Simulation summary

Compound	Space group	Functional	Conventional cell volume (Z = 4) [Å³]
orthorhombic Cu2CdZrS2Se2	Fmm2	SevenNet-0 (machine-learned potential)	752.2